Within r2SCAN, Bi2SeS2 (Pnma) is found to have a total spin moment per formula unit of 0.00 μB.
BiK$_{3}$O$_{3}$ (#217) was studied in r2SCAN+rVV10, where its total spin moment per formula unit equals 0.00 μB.